Computed values

Fe₃CoSb₄ (P2/m) / DFT-r2SCAN / crystal density: 8.21 g/cm^3 / decomposition energy ΔEd (compound minus competing phases): 126 meV atom⁻¹ / cohesive energy of the solid: 3.56 eV atom⁻¹ / density of states at the Fermi level: 0.57 per eV per atom
Zn2AsI (I-42d) / DFT-r2SCAN / crystal density: 5.06 g/cm^3 / decomposition energy ΔEd (compound minus competing phases): -3 meV atom⁻¹ / cohesive energy of the solid: 2.18 eV atom⁻¹
GaH₂P₃O₁₀·2H₂O (P2/c) / r2SCAN+rVV10 / crystal density: 2.69 g/cm^3
HfGe₃Si₂N₈ (R3m) / DFT-r2SCAN / crystal density: 6.708 g/cm^3 / ⟨dNN⟩: 1.886 Å / unit cell dimension a: 5.841 Å / unit-cell edge length c: 14.19 Å / ⟨dNN⟩ (Hf site, 4-fold coordination): 1.989 Å
Zn2HfO4 (Pbcn) / DFT-r2SCAN / crystal density: 7.38 g/cm^3 / decomposition energy ΔEd (compound minus competing phases): 120 meV atom⁻¹ / cohesive energy of the solid: 5.40 eV atom⁻¹
ThOsAlH₂ (P6₃/mmc) / DFT-r2SCAN / crystal density: 10.91 g/cm^3 / decomposition energy ΔEd (compound minus competing phases): 19 meV atom⁻¹ / cohesive energy of the solid: 4.99 eV atom⁻¹ / density of states at the Fermi level: 0.34 per eV per atom
a-Hf₂₀.₈Zr₁₁.₁La₁.₇O₆₆.₄ / r2SCAN+rVV10 (remark: a learned potential made the glass) / volumetric mass density: 8.05 g/cm^3
Fe₂AlC (P6₃/mmc) / DFT-r2SCAN / crystal density: 5.95 g/cm^3 / decomposition energy ΔEd (compound minus competing phases): 211 meV atom⁻¹ / cohesive energy of the solid: 5.09 eV atom⁻¹ / density of states at the Fermi level: 0.31 per eV per atom
K₂Ti₅N₇ (R3̄m) / DFT-r2SCAN / crystal density: 4.33 g/cm^3 / cohesive energy of the solid: 5.67 eV atom⁻¹ / density of states at the Fermi level: 0.17 per eV per atom
RuCuCo (P3m1) / DFT-PBEsol / crystal density: 10.32 g/cm^3 / ⟨dNN⟩: 2.515 Å / unit cell dimension a: 2.597 Å / unit-cell edge length c: 12.32 Å / ⟨dNN⟩ (Cu site, 12-fold coordination): 2.570 Å
Y₂Co₂Al (Immm) / vdW-DF-cx / crystal density: 5.96 g/cm^3 / decomposition energy ΔEd (compound minus competing phases): -16 meV atom⁻¹ / density of states at the Fermi level: 0.84 per eV per atom
LaCoNiAs₂ (I4̄m2) / DFT-r2SCAN / crystal density: 7.65 g/cm^3 / decomposition energy ΔEd (compound minus competing phases): 38 meV atom⁻¹ / cohesive energy of the solid: 4.64 eV atom⁻¹ / density of states at the Fermi level: 0.50 per eV per atom